Crystal & Case & Functional & Depth of the donor charge transition level from the CBM [eV] & Acceptor ionization energy [eV] & Deepest defect energy level (above the VBM or below the CBM, whichever is closer) [eV] & ΔE$_{form}$(H_i, q = +1, E$_{F}$ = E$_{VBM}$) for a H$_{2}$ gas reservoir [eV] \\
\hline
quicklime (CaO) & H$_\text{i}$ & r2SCAN, against HSE06's band edges & 1.68 & 3.63 & 1.68 & -0.99 \\